Computed values

1. K2PmYO4 (P2/m): HSE (remark: 4f levels left out) theoretical band gap 5.32 eV
2. LuNiSi (I41md), at the lattice parameters of CeNiSi: MACE-MPA-0 (machine-learned potential) shear modulus (Hill average) 29.51 GPa, Young's modulus (Hill average) 77.68 GPa, elastic constant C11 97.63 GPa, elastic constant C12 41.02 GPa, elastic constant C13 62.49 GPa, elastic constant C33 122.3 GPa
3. Mo3S4 (R-3), isolated Si solute atom: r²SCAN (remark: it replaces S) heat of solution at saturation 2.24 eV, change of volume 2.2 Å³ per solute atom
4. I2OSr2 (Ibam), temp. 300 K: r2SCAN+rVV10 frequency below which heat is carried (50%) 42 cm-1, frequency below which heat is carried (90%) 178 cm-1
5. Co6Hf5Sc (Cmmm): r²SCAN magnetisation 0.31 T, spin polarisation at Fermi level 64 %
6. AlBa2O5Y (P21/m), site: Ba: an estimate of Ce³⁺'s light (r2SCAN+U ΔSCF and a learned potential's force constants, scaled to measurement) estimated energy of Ce³⁺'s 5d-4f emission 2.53 eV
7. As3Hf2Ni3 (Pnma): r²SCAN states at the Fermi level per eV per atom of its element (Hf 5d) 0.54, states at the Fermi level per eV per atom of its element (Ni 3d) 0.61, states at the Fermi level per eV per atom of its element (As 4s) 0.018, states at the Fermi level per eV per atom of its element (As 4p) 0.23
8. Ge2Sb2Se5 (P-3m1): r2SCAN+rVV10 (remark: may be too low, without LO-TO splitting) highest phonon frequency 227 cm-1
9. rutile GeO2, O-site vacancy: r2SCAN with HSE06 band edges (remark: further charges may be stable) zero phonon line (hole capture at charge 0) 2.44 eV, relaxation energy (hole capture at charge 0) 1.18 eV, mean phonon energy (hole capture at charge 0) 62 meV, lower bound on the Huang Rhys factor (hole capture at charge 0) 19.2, classical barrier to nonradiative capture (hole capture at charge 0) 0.33 eV, emission peak if radiative (hole capture at charge 0) 1.25 eV
10. C4Ta3Ti (Pm-3m): r²SCAN rms displacement along one axis at 298 K (Ti) 0.055 Å, rms displacement along one axis at 298 K (Ta) 0.050 Å, rms displacement along one axis at 298 K (C) 0.056 Å
11. Ni2CoV2O8 (Cmce): r2SCAN+U energy above hull 0.0 meV/atom, density 4.80 g/cm³
12. α-Fe2O3 (R-3c), at p = 10 GPa: r²SCAN (remark: doubtful: the run may have ended in a false, metastable or unconverged electronic or spin state) density of states within about 0.2 eV of the Fermi level 0.234 states/eV per atom, spin polarisation near the Fermi level -100 %, largest spin moment on one atom 0.965 μB [lab value: Fe2O3 (α, R-3c) at ambient pressure: ordered moment 4.9 μB (for Fe)]
13. Ba2Cu2S5Zr (C2/m), valence-band holes: HSE06+SOC highest power factor over relaxation time (with a coefficient of at least 100 microvolt per K, 300 K) 8.3 ×10¹⁰ W/(m K² s)
14. AuCa2Sr2 (C2/m), neutral Ca-site vacancy (site 2 of 2), 30-atom simulation cell: r²SCAN (remark: doubtful: a label or description may not fit the structure that was computed) mean outward shift of the defect site's first shell of neighbours 0.232 Å, largest shift of a host atom 2.756 Å
15. MoNi9Si2 (P4/mmm): r²SCAN unscreened plasma energy of free electrons 2.62 eV, least unscreened plasma energy over polarisations 1.67 eV, lowest plasmon 19.18 eV, plasmonic quality −ε1/ε2 at 633 nm 0.28, sunlight absorbed by an opaque piece 35 %, daylight through a 10 nm film 15 %
16. α-La2S3, small electron polaron: r2SCAN+rVV10 (remark: no self-trapped carrier was found) trapping energy 0.00 eV